Computed values

| compound | symmetry | theory | result |
|---|---|---|---|
| NiAu₂Zn | P4/mmm, no. 123 | rMS-RPBEl | DOS within ~0.2 eV of EF 0.280 states/eV per atom; Fermi velocity averaged over the Fermi surface 4.784 10⁵ m/s |
| Rb2Cd3Cl8 | C2/m | r²SCAN+rVV10 | atomic volume 30.1 Å^3/atom |
| SrPd₂P | Pnma, no. 62 | r2SCAN | resistivity–mean free path product along the worst axis 74.1 ×10⁻¹⁶ Ω m² |
| ZnS | P3m1, no. 156 | r2SCAN | Kurtz–Perry effective second-harmonic generation coefficient dKP 7.33 pm/V; largest second-harmonic generation d coefficient for all-parallel polarisations 11.4 pm/V; Miller δ 0.085 pm/V |